When ordered SrZr0.5Ti0.5O3 in #99 is calculated with PBEsol, the cell volume (10 atoms) is 130.5 Å³ and the volume per atom is 13.05 Å³.
We ran PBEsol on Ni2O3 in Ia-3 (remark: doubtful) and found that its cell volume is 723.3 Å³, its number of atoms in the cell is 80 and its volume per atom is 9.041 Å³.
When Ga1 Nb2 O16 Sc1 Sn2 Ti2 in #3 is calculated with r2SCAN, the cell volume is 266.4 Å³ and the number of formula units Z is 1.
When LaGa2 in P6/mmm is calculated with r2SCAN, the cell volume is 71.61 Å³ and the number of formula units Z is 1.
We ran PBE+D3(BJ) on As2 C1 O5 in #44 and found that its cell volume is 186.0 Å³ and its number of formula units Z is 2.
We ran PET-MAD-S 1.6 (machine-learned potential) on Zr2AlN in P63/mmc and found that its cell volume is 131.4 Å³ and its number of atoms in the cell is 8.
We ran PBEsol on Co4 Lu1 Na1 O8 in #216 and found that its cell volume is 571.8 Å³ and its number of formula units Z is 4.
We ran r2SCAN on Ba2HfTiRh2Sb4 in C222 and found that its cell volume is 535.8 Å³ and its number of formula units Z is 2.
When C1 Hf2 Ti2 in #164 is calculated with HSEsol, the cell volume (5 atoms) is 83.33 Å³.
We ran r2SCAN on O2 Zn3 in #115 and found that its cell volume is 70.20 Å³, its number of formula units Z is 1 and its volume per atom is 14.04 Å³.
When Ti2Si2O7 in C2/c is calculated with r²SCAN+U, the cell volume is 487.5 Å³ and the number of atoms in the cell is 44.
When Mo1 Nb2 O8 W1 in #65 is calculated with PBEsol (remark: doubtful), the cell volume is 270.9 Å³ and the number of formula units Z is 2.
We ran r2SCAN on Ge1 Pt1 S1 Te1 in #160 and found that its cell volume (hexagonal axes, Z = 3) is 241.7 Å³ and its volume per atom is 20.14 Å³.
We ran r²SCAN+U on Bi1 O4 W1 in #33 and found that its cell volume is 331.0 Å³ and its number of formula units Z is 4.
We ran r²SCAN+rVV10 on Th(SO4)2·9H2O in #11 and found that its cell volume is 684.0 Å³ and its number of formula units Z is 2.
We ran r2SCAN on As1 Si3 Ta2 in #51 and found that its cell volume is 188.3 Å³ and its number of atoms in the cell is 12.
When Sc3NiZn2 in Cmmm is calculated with PBEsol, the cell volume (Z = 2) is 204.0 Å³.
When SrNi2Bi2 in P21/m is calculated with PBE, the cell volume is 231.2 Å³, the number of formula units Z is 2 and the volume per atom is 23.12 Å³.
When Ag4 Au3 in #139 is calculated with PBEsol, the cell volume (14 atoms) is 237.1 Å³.
We ran HSE06+D3 on ZrS2 in P63mc and found that its cell volume is 140.5 Å³ and its number of atoms in the cell is 6.
When Ge2 Y1 in #63 is calculated with r2SCAN, the cell volume (Z = 4) is 258.4 Å³ and the volume per atom is 21.53 Å³.
We ran SevenNet-l3i5 (machine-learned potential) on cubic perovskite LaGaO3 and found that its cell volume (5 atoms) is 59.88 Å³.
We ran r2SCAN on Mn5 Ta1 Ti4 in #123 and found that its cell volume is 139.1 Å³, its number of formula units Z is 1 and its volume per atom is 13.91 Å³.
When cubic RbCdF3 in Pm-3m is calculated with MS-B86bl, the cell volume is 92.59 Å³ and the number of atoms in the cell is 5.